| Compound | Space group | Method | Density of states at the Fermi level [per eV per atom] |
|---|---|---|---|
| CsPd2Hg | R-3m, rhombohedral | r2SCAN | 0.28 |
| Cr2AlB2 | P4/mbm | r2SCAN | 0.42 |
| Pt2NiSn | P4/mmm, tetragonal | r2SCAN | 0.25 |
| La6GeAs3S2 | C2/m, monoclinic | r2SCAN+rVV10 | 0.22 |
| DyCoSi2 | Cmcm | r2SCAN | 0.44 |
| Eu5O4(SeO3)2I3 | C2/m | r2SCAN | 0.55 |
| Ca2Pd4InSn3 | P-4m2, tetragonal | r2SCAN | 0.50 |
| VMnCo2 | Fm-3m, cubic | r2SCAN | 0.66 |
| ScCu | Pnma, orthorhombic | r2SCAN | 0.76 |